Simulation summary

rhombohedral SrZr4P6O24 in R-3, rhombohedral, antisite zirconium on the strontium sublattice (ZrSr), defect formation energy minimized over growth conditions / r²SCAN with HSE06 band edges / formation energy E_f of the defect with charge +2 for a Fermi level at the top of the valence band -3.94 eV / formation energy E_f of the defect with charge +1 for a Fermi level at the top of the valence band -0.47 eV / formation energy E_f of the defect with charge 0 for a Fermi level at the top of the valence band 3.81 eV / formation energy E_f of the defect with charge -1 for a Fermi level at the top of the valence band 9.68 eV
tetragonal Au2Ag2La in I4/mmm, tetragonal / r2SCAN / real dielectric function ε1(633 nm) -4.9 / ε″(633 nm) 13
sulvanite-type copper tantalum sulfide in P-43m, cubic, T/K = 300 / r2SCAN / median mean free path Λ of thermal energy carriers 74 nm / median heat-carrier speed 1.9 km s⁻¹ / median τph (heat carriers) 23 ps
orthorhombic Sr2C3 in Fdd2, orthorhombic / r2SCAN / phonon cut-off frequency ν_max 1755 cm^-1 / ωLO,max at Γ 1755 cm^-1 / mean phonon frequency 412 cm^-1 / Debye temperature from the mean lattice vibrational frequency 790 K / widest gap in the phonon density of states 508 cm^-1 / vibrational zero-point energy 76.6 meV per atom